According to r2SCAN+rVV10, Ta3WTe2 (space group #51) has a unit-cell volume (12 atoms) of 253.2 Å³ and a volume per atom of 21.10 Å³.